Simulation summary

Task: estimate the r2SCAN result for orthorhombic Ba₂LaInS₅ (Cmc2₁, no. 36).
Answer: refractive indices for light polarised (along a) 2.372, refractive indices for light polarised (along b) 2.327 and refractive indices for light polarised (along c) 2.297

Task: estimate the r2SCAN result for orthorhombic InAlS₃ (Cmc2₁, no. 36).
Answer: refractive indices for light polarised (along a) 2.405, refractive indices for light polarised (along b) 2.181 and refractive indices for light polarised (along c) 2.413

Task: estimate the r2SCAN result for AgCu2NbSe4 (P-42m).
Answer: refractive indices for light polarised (across c) 2.614 and refractive indices for light polarised (along c) 2.469

Q: What does r2SCAN give for monoclinic CdZn₂S₃ (Cc, no. 9)?
A: The refractive indices for light polarised (at θ = 26° from z and φ = 180° from x) is 2.332, the refractive indices for light polarised (along b) is 2.346 and the refractive indices for light polarised (at θ = 64° from z and φ = 0° from x) is 2.347.